formula	symmetry	theory	remark	result
half-Heusler CdLiAs	F-43m, #216	DFT (PBEsol)	-	cell volume V 243.0 Å³; number of atoms in the cell 12
tetragonal GdCaSeS	P4mm, #99	DFT (PBEsol)	not the ground state	cell volume V (8 atoms) 183.6 Å³
tetragonal InTlPd4Hf4Sb2	I-4, #82	PET-OMat-S+D3(BJ) (machine-learned potential)	-	cell volume V (Z = 2) 501.1 Å³
Cu2ZnSnS4	I-42m	PET-OMat-S+D3(BJ) (machine-learned potential)	-	cell volume V (16 atoms) 312.3 Å³
moschelite (HgI)	I4/mmm, #139	rev-vdW-DF2	-	cell volume V (8 atoms) 285.0 Å³
orthorhombic Re2WRuNi2O11F	Amm2, #38	DFT (r2SCAN)	-	cell volume V (Z = 2) 387.7 Å³
tetragonal intermetallic V2FeNi9	P4/mmm, #123	DFT (r2SCAN)	-	cell volume V (Z = 1) 130.7 Å³
tetragonal intermetallic Na2MnZnBi2	P-4m2, #115	DFT (PBE)	-	cell volume V (6 atoms) 157.6 Å³
LaGaO3	Imma	HSE12	-	cell volume V 233.3 Å³; number of formula units Z 4
tetragonal In3PSb2	P4/mmm, #123	DFT (PBEsol)	-	cell volume V 143.0 Å³; number of formula units Z 1
orthorhombic HfZr2ZnP (hafnium zirconium zinc phosphide)	Cmc2_1, #36	PET-OMAD-S (machine-learned potential)	-	cell volume V (Z = 4) 384.8 Å³; volume per atom 19.24 Å³
monoclinic CoTiRhSe4 (cobalt titanium rhodium selenide)	Cm, #8	PET-OMat-S (machine-learned potential)	-	cell volume V (14 atoms) 252.5 Å³; volume per atom 18.04 Å³
tetragonal SnS2 (tin sulfide)	I-42d, #122	DFT (LDA)	-	cell volume V (Z = 4) 304.1 Å³
rock-salt RaS	-	r2SCAN+rVV10	-	cell volume V (8 atoms) 285.5 Å³; volume per atom 35.69 Å³
tetragonal Pd2HoB2C	I4/mmm, #139	DFT (r2SCAN)	-	cell volume V (12 atoms) 150.8 Å³; volume per atom 12.57 Å³
orthorhombic intermetallic YMgIr	Pnma, #62	DFT (r2SCAN)	-	cell volume V (12 atoms) 244.9 Å³; volume per atom 20.41 Å³
KYAg10	P6/mmm	DFT (PBEsol)	-	cell volume V 242.5 Å³; number of atoms in the cell 12
ZnBeSeTe	P3m1	MACE-MPA-0 (machine-learned potential)	-	cell volume V 280.6 Å³; number of formula units Z 3
tetragonal intermetallic TiMn2Fe5	I4/mmm, #139	DFT (r2SCAN)	doubtful: it relaxed to a cell whose proportions differ from the given one's by over 8%	cell volume V (Z = 2) 209.6 Å³
orthorhombic intermetallic TiMo11	Cmmm, #65	MACE-MPA-0 (machine-learned potential)	-	cell volume V (24 atoms) 376.8 Å³; volume per atom 15.70 Å³
monoclinic ZrTiO4 (zirconium titanium oxide)	C2/m, #12	DFT (PBEsol)	-	cell volume V (24 atoms) 317.7 Å³
orthorhombic Mo2InGaO8 (molybdenum indium gallium oxide)	Imm2, #44	r2SCAN+rVV10	-	cell volume V (24 atoms) 269.1 Å³
tetragonal intermetallic SrSc2Pt3	P4/mmm, #123	DFT (r2SCAN)	-	cell volume V (6 atoms) 119.0 Å³; volume per atom 19.83 Å³
tetragonal Fe2NiPtN (iron nickel platinum nitride)	P4/mmm, #123	DFT (PBE)	-	cell volume V (Z = 1) 56.80 Å³; volume per atom 11.36 Å³